* BiSrO2Br (Cmcm), hydrogen in an interstitial position (H(i)), Δμ at the growth limit of lowest defect ΔHf: r²SCAN with HSE06 band edges formation energy with Fermi level at valence band top (charge +1) -0.95 eV, formation energy with Fermi level at valence band top (charge 0) 2.31 eV, formation energy with Fermi level at valence band top (charge -1) 5.27 eV
* ilmenite SnZnO3, antisite tin on the zinc sublattice (Sn(Zn)), Δμ at the growth limit of lowest defect ΔHf: r²SCAN with HSE06 band edges (remark: further charges may be stable) formation energy with Fermi level at valence band top (charge +2) -5.73 eV, formation energy with Fermi level at valence band top (charge +1) -2.44 eV
* InMg2AgSe4 (Cm), vacancy on the magnesium sublattice (V(Mg)), Wyckoff position 2a at (0.23, 0, 0.58), chemical potentials most favourable to the defect: r²SCAN+rVV10 with HSE06 band edges formation energy with Fermi level at valence band top (charge +2) 2.43 eV, formation energy with Fermi level at valence band top (charge 0) 1.56 eV, formation energy with Fermi level at valence band top (charge -1) 1.66 eV, formation energy with Fermi level at valence band top (charge -2) 2.58 eV
* β-Ga2O3 (C2/m), cadmium on the gallium site (Cd(Ga)), most favourable growth environment for this defect, position 4i, (x, y, z) = (0.34, 0, 0.19): r²SCAN with HSE06 band edges formation energy with Fermi level at valence band top (charge -1) 3.85 eV
* Zr2ON2 (P1), fluorine on the oxygen site (F(O)), Wyckoff position 1a at (0.02, 0.75, 0.03), chemical potentials most favourable to the defect: r²SCAN with HSE06 band edges formation energy with Fermi level at valence band top (charge +1) -1.31 eV, formation energy with Fermi level at valence band top (charge 0) 1.33 eV
* InCu2BSe4 (I-4), magnesium on the indium site (Mg(In)), Δμ at the growth limit of lowest defect ΔHf: r²SCAN with HSE06 band edges formation energy with Fermi level at valence band top (charge 0) 0.64 eV, formation energy with Fermi level at valence band top (charge -1) 0.72 eV
* CuSi2P3 (Cc), antisite silicon on the phosphorus sublattice (Si(P)), Wyckoff position 4a at (0.12, 0.25, 0.88), chemical potentials most favourable to the defect: r²SCAN with HSE06 band edges formation energy with Fermi level at valence band top (charge 0) 0.93 eV, formation energy with Fermi level at valence band top (charge -1) 0.98 eV
* ZrCuSiAs-type ZnLaAsO, magnesium on the lanthanum site (Mg(La)), Δμ at the growth limit of lowest defect ΔHf: r²SCAN with HSE06 band edges formation energy with Fermi level at valence band top (charge 0) 1.70 eV, formation energy with Fermi level at valence band top (charge -1) 1.71 eV
* CdBeSi2P4 (I-4), antisite silicon on the beryllium sublattice (Si(Be)), Δμ at the growth limit of lowest defect ΔHf: r²SCAN with HSE06 band edges (remark: further charges may be stable) formation energy with Fermi level at valence band top (charge +2) -1.38 eV, formation energy with Fermi level at valence band top (charge +1) -0.17 eV, formation energy with Fermi level at valence band top (charge 0) 1.51 eV
* BiY3O7 (P-1), tin on the bismuth site (Sn(Bi)), 1b lattice site, (x, y, z) = (0, 0, 0.5), host decomposition phases as chemical reservoirs: r²SCAN with HSE06 band edges (remark: further charges may be stable) formation energy with Fermi level at valence band top (charge -1) 2.12 eV
* Y2CaS4 (Pnma), vacancy on the calcium sublattice (V(Ca)), Δμ at the growth limit of lowest defect ΔHf: r²SCAN with HSE06 band edges (remark: further charges may be stable) formation energy with Fermi level at valence band top (charge +2) 1.27 eV, formation energy with Fermi level at valence band top (charge +1) 2.25 eV, formation energy with Fermi level at valence band top (charge 0) 2.48 eV, formation energy with Fermi level at valence band top (charge -1) 2.86 eV, formation energy with Fermi level at valence band top (charge -2) 3.65 eV
* SiSeS (Cmmm), P on Si's site, in the growth that favours it most: r²SCAN+rVV10 with HSE06 band edges formation energy with Fermi level at valence band top (charge +1) -0.52 eV, formation energy with Fermi level at valence band top (charge 0) 1.04 eV, formation energy with Fermi level at valence band top (charge -1) 2.88 eV